r2SCAN+rVV10 predicts that C13H9ClN2O2 (P21, No. 4) has an energy above hull of 337 meV/atom, a cohesive energy of 5.19 eV/atom and a density of 1.63 g/cm³.